DFT results

Within DFT-r2SCAN, hexagonal MnRbO2 [#190] (remark: the magnetic order is undecided) is found to have a magnetic moment per formula unit of 4.0 μB.

Within DFT-r2SCAN, MoAg4 [I4/m] (remark: another spin order may be lower) is found to have a net magnetic moment of 3.04 μB per formula unit.

Within DFT-r2SCAN, BaNi2In [Cmcm] is found to have a total magnetic moment per formula unit of 0.70 μB.

Within DFT-HSE06, monoclinic Er2GeO5 [#15] (remark: 4f moments left out) is found to have a total magnetic moment of 0.00 μB per formula unit.

Within rev-vdW-DF2, tetragonal TaTl4S4Br [#82] is found to have a magnetic moment per formula unit of 0.00 μB.

Within HSEsol, cubic Sn2RbCsI6 [#225] is found to have a total magnetic moment of 0.00 μB/formula unit.

Within HSE12s, trigonal plutonium(III) oxysulfide (Pu2O2S) [#164] (remark: other calculations of this phase find no net moment) is found to have a magnetic moment per formula unit of 10.0 μB.

V6PdGa [Pm-3] was studied in DFT-PBEsol (remark: other calculations of this phase find no net moment), where its magnetic moment per formula unit equals 0.58 μB.

monoclinic Pt10Pd4CoFe [#12] was studied in HSE12s (remark: another spin order may be lower), where its total magnetic moment per formula unit equals 11.15 μ_B.

pyrochlore Sc2Si2O7 [Fd-3m] was studied in r2SCAN0, where its total spin moment per formula unit equals 0.00 μB.

Within DFT-r2SCAN, cubic antiperovskite BiSr3N is found to have a magnetic moment per formula unit of 0.00 μB.

Within r2SCAN+rVV10, Sr2HgNpS5 [Cmc21] is found to have a magnetic moment of 3.00 μB per formula unit.

orthorhombic Co2TaB4 [#71] was studied in DFT-r2SCAN, where its total magnetic moment per formula unit equals 0.00 μ_B.

Within DFT-r2SCAN, Ba8GaFe3Se4 [Cm] (remark: another spin order may be lower) is found to have a net moment of 6.55 μB/formula unit.

Within DFT-r2SCAN, tetragonal Al3Cr4Ta [#123] (remark: another spin order may be lower) is found to have a magnetic moment of 9.48 μB/formula unit.

Within DFT-r2SCAN, tetragonal PdSrGe3 [#107] is found to have a total magnetic moment of 0.00 μB/formula unit.

rhombohedral SrMnC2O6 [#148] was studied in r2SCAN+U, where its magnetic moment equals 0.00 μB per formula unit.

TaOCl2 [C2/m] was studied in DFT-PBE, where its magnetic moment equals 0.00 μB/formula unit.

monoclinic CuTbSeS [#14] was studied in DFT-HSE06 (remark: 4f moments left out), where its magnetic moment per formula unit equals 0.00 μB.

Hg3CdTe4 [P-43m] was studied in r2SCAN+rVV10, where its net magnetic moment equals 0.00 μB per formula unit.

hexagonal AlTa2ZrC2 [#194] was studied in DFT-r2SCAN, where its magnetic moment equals 0.00 μB per formula unit.

Within BLYP, cubic Ga2Mn6C [#225] (remark: other calculations of this phase find no net moment) is found to have a total magnetization of 11.37 μB per formula unit.

orthorhombic TiSCl [#59] was studied in rev-vdW-DF2, where its total spin moment per formula unit equals 0.00 μB.

Mn3ZnSeTe3 [P3m1] was studied in DFT-r2SCAN (remark: another spin order may be lower), where its net magnetic moment equals 15.00 μB/formula unit.

Within DFT-PBE, cristobalite-type AlPO4 [I-4] is found to have a magnetic moment of 0.00 μB per formula unit.

Within DFT-r2SCAN, trigonal AlCo3Fe2 [#164] is found to have a magnetic moment per formula unit of 10.00 μB.

orthorhombic Co2Fe2Mn [#69] was studied in DFT-PBEsol (remark: another spin order may be lower), where its magnetic moment equals 8.92 μB per formula unit.

Within HISS, trigonal Mn2CaAs2 [#164] (remark: not the ground state) is found to have a total magnetic moment per formula unit of 10.0 μ_B.

Within DFT-r2SCAN, hexagonal SnAgTm [#186] (remark: 4f moments left out) is found to have a magnetic moment of 0.00 μB/formula unit.

Within r2SCAN+rVV10, tetragonal SnIn2Y [#123] is found to have a total magnetic moment per formula unit of 0.00 μB.

orthorhombic Pd2Pt2Fe3Mn [#47] was studied in DFT-PBE (remark: another spin order may be lower), where its magnetic moment equals 13.23 μB/formula unit.

tetragonal Ni3PtCo3Fe [#115] was studied in DFT-PBEsol (remark: another spin order may be lower), where its total spin moment per formula unit equals 9.89 μB.